Computed values

compound  space group  system  measured  functional  remark  result
olivine-type CaMnSiO4  -  -  -  r2SCAN+U  -  Pugh's ratio B/G 2.19; speed of sound (longitudinal) 7.14 km/s; shear wave velocity 3.80 km/s; average sound speed v_avg 4.24 km/s; Debye temp. 540 K; minimum lattice contribution to the thermal conductivity 1.5 W m-1 K-1
Ta2PdPt  #65  -  -  r²SCAN  -  mean Bader charge on tantalum atoms 1.05 e; mean Bader charge on palladium atoms -0.83 e; mean Bader charge on platinum atoms -1.28 e
ordered Ga0.875Al0.125P  #216  holes  -  r2SCAN with spin–orbit coupling  -  thermopower at 600 K for a doping level of 1e+18 cm⁻³ 630 uV/K; thermopower at 600 K for a doping level of 1e+19 cm⁻³ 433 uV/K; thermopower at 600 K for a doping level of 1e+20 cm⁻³ 242 uV/K; thermopower at 600 K for a doping level of 1e+21 cm⁻³ 86 uV/K
C6H6N4NiS2  #19  -  -  r2SCAN+rVV10 shifted to the HSE06 gap  -  threshold energy for direct absorption of 1 per micrometer 4.09 eV; calculated onset–gap separation (E_onset − E_gap) 0.26 eV; threshold energy for direct absorption of 10 per micrometer 4.18 eV; absorption coefficient at 589 nm from direct transitions 0.00 per μm; ideal PCE at 0.5 μm absorber thickness (direct transitions only) 0.0 %
BiAlTe3  #11  -  -  r2SCAN+rVV10  -  energy above hull (E_hull) 99 meV atom⁻¹; cohesive energy per atom 3.06 eV/atom; crystallographic density Dx 5.61 g/cm3; formation enthalpy with spin-orbit coupling -0.253 eV/atom
CaPbSnSe3  #156  -  -  HSE  -  calculated VBM–CBM gap 1.01 eV
La21Cr8C12Sb7  #225  -  -  r²SCAN  -  volume per atom 23.7 Å3/atom
Pb3(AsO4)2  #14  -  -  r²SCAN  -  Bader volume averaged over Pb sites 21.7 Å^3; Bader volume averaged over As sites 7.8 Å^3; Bader volume averaged over O sites 14.9 Å^3
K3LaPu2S6  C2/m  -  -  r2SCAN+rVV10  -  calculated VBM–CBM gap 0.73 eV
ZrVO4  #12  at 300 K  -  r2SCAN+U  -  median mean free path of heat-carrying phonons 34 nm; median group speed of heat-conducting phonon modes 3.2 km/s; median lifetime of heat-carrying phonons 8.3 ps
Na2MgThTe4  P2/m  -  -  HSE  -  calculated minimum direct band gap 1.71 eV; calculated SOC-corrected band gap 1.50 eV; calculated direct band gap with SOC 1.50 eV
Th3CmO8  #166  -  -  r²SCAN  -  formation enthalpy with spin-orbit coupling -3.901 eV/atom; density of states at the Fermi level with spin-orbit coupling 0.14 per eV per atom
BaZnSnSe4  #40  -  BaZnSnSe4 (orthorhombic): density 5.081 g/cm³ (calculated from X-ray cell)  r²SCAN  -  crystallographic density Dx 4.91 g/cm3; energy relative to competing phases -12 meV atom⁻¹; cohesive energy per atom 3.56 eV/atom
Ba2Zn4Ge3Bi  #115  -  -  r²SCAN  -  DOS(EF) 0.20 per eV per atom
double perovskite Cs2KBiF6  -  -  -  r²SCAN  -  bulk modulus B0 33 GPa
Cs2CePm2Se6  #12  -  -  r2SCAN+rVV10  4f levels left out  energy above hull (E_hull) 29 meV atom⁻¹; crystallographic density Dx 4.90 g/cm3
Cs2ReI2Cl4  #139  -  -  r2SCAN+rVV10  -  Curie–Weiss θ -65 K
C8H5Mn2NO8  #2  -  -  r2SCAN+rVV10  -  electron density-of-states effective mass 12 m_0; CB effective density of states at 300 K 1e+21 cm^-3; energy separation to the next conduction band of the same spin 0.06 eV; DOS effective mass m*_DOS (holes) 18 m_0; effective density of states in the valence band at 300 K 1.9e+21 cm^-3; energy separation to the next valence band of the same spin 0.28 eV
C38H8F20Mo2N2O8  #2  -  -  r2SCAN+rVV10  -  main component Vzz of the EFG tensor at N -8.23 ×10²¹ V/m²; N quadrupolar asymmetry parameter ηQ 0.28; magnitude of e²qQ/h at the N site 4.07 MHz; highest N NQR frequency 3.33 MHz; main component Vzz of the EFG tensor at Mo 4.61 ×10²¹ V/m²; Mo quadrupolar asymmetry parameter ηQ 0.35
KTlCl4  #88  -  -  r2SCAN+rVV10  -  square root of the c-axis mean-square displacement (MSD) of K at 298 K 0.178 angstrom; K RMS displacement ⊥ c at 298 K 0.184 angstrom; square root of the c-axis mean-square displacement (MSD) of Tl at 298 K 0.182 angstrom; Tl RMS displacement ⊥ c at 298 K 0.161 angstrom; square root of the c-axis mean-square displacement (MSD) of Cl at 298 K 0.186 angstrom; Cl RMS displacement ⊥ c at 298 K 0.203 angstrom
Fe5O3F7  #1  -  -  r2SCAN+U  -  energy above hull (E_hull) 36 meV atom⁻¹; crystallographic density Dx 4.44 g/cm3
ordered Cd0.5Zn0.5S  #31  -  -  r2SCAN with spin–orbit coupling  -  spin splitting ΔEVB 0.00 meV; CB spin splitting 0.00 meV
URu4B  P6/mmm  -  -  TM  -  calculated VBM–CBM gap 0.00 eV
Cu2MgSiS4  Pmn21  Zn on Cu's site, in the growth that favours it most  -  r2SCAN with HSE06 band edges  -  defect formation energy ΔHD,q (q = +1, EF = EV) -0.26 eV; defect formation energy ΔHD,q (q = -1, EF = EV) 4.88 eV
NaAlF4  #63  (010)-oriented surface, Na-terminated, with 2 F beneath, from the bulk band edges  -  r²SCAN  -  surface electron affinity χ 0.65 eV
C5H6N3NaO7  P21/m  (011) surface, ending in half a plane of H over O, half a plane of H and Na  -  r2SCAN+rVV10  -  energy of occupied surface states above the valence band maximum 0.13 eV; direction-averaged surface stress (tensile positive) -0.1 N/m
LiRaYO3  Cmcm  -  -  r²SCAN  -  a-axis hole effective mass 2.0 m_0; effective hole mass parallel to b 2.5 m_0; hole eff. mass (c direction) 3.3 m_0
Heusler Co2TiAl  Fm-3m  (111) surface, ending in half a plane of Ti over Co  -  r²SCAN  -  WF 3.29 eV
Hf4ZnGa  #124  (101)-oriented surface, 6.1 Å film  -  GGA-PBEsol  -  surface energy 1.96 J/m^2
Ba2CeThP4  #10  -  -  r2SCAN+rVV10  -  effective hole mass parallel to b 0.68 m_0; mh* (17° from a*) 0.80 m_0; mh* (17° from c) 1.2 m_0
Ga4Al3N7  Cm  -  -  GGA-PBEsol  -  calculated largest eigenvalue gap in the neighborhood of the Fermi level 2.588 eV; calculated E_LUMO − E_HOMO 2.588 eV
Sc2Ru3Ga5  C2/c  -  -  r²SCAN  -  main component Vzz of the EFG tensor at Sc 3.26 ×10²¹ V/m²; Sc quadrupolar asymmetry parameter ηQ 0.64; magnitude of e²qQ/h at the Sc site 17.4 MHz; highest Sc NQR frequency 3.56 MHz